Compound	Symmetry	Method	Remark	Result
scandium hafnium tungsten oxide (ScHfWO6)	P42nm	r²SCAN+U	-	total magnetic moment per formula unit 0.00 μB
Na-Ba-Nd-Zn compound NaBa7Nd4Zn24	Cm	DFT (r2SCAN)	4f moments left out	total spin moment 0.00 μB/formula unit
tetragonal barium yttrium tantalate	-	hybrid DFT (HSE06)	-	net moment per formula unit 0.00 μB
MnFe3PtNi3	Imm2	DFT (r2SCAN)	another spin order may be lower	total spin moment per formula unit 14.53 μB
strontium manganite	R-3m	hybrid DFT (HSE06)	-	magnetic moment 0.00 μB/formula unit
Cu2SiS3	Cmc21	DFT (r2SCAN)	-	net moment 0.00 μB/formula unit
Zn8Ge8Sb15S	C2	HSEsol	-	total spin moment 0.00 μB per formula unit
Ir6Ga2B	I4/m	DFT-PBE	-	total spin moment per formula unit 0.00 μB
magnesium manganese nitride (Mg2MnN2)	I4/mmm	r²SCAN+rVV10	-	total spin moment 0.00 μB per formula unit
UBrCl4	P-1	r²SCAN+rVV10	-	magnetic moment 0.00 μB per formula unit
barium ruthenium oxide (BaRuO4)	I41/a	MS1	not the ground state	total moment μ_tot 2.00 μB per formula unit
LaV4Al8	I4/mmm	DFT-PBE	-	net moment per formula unit 0.00 μB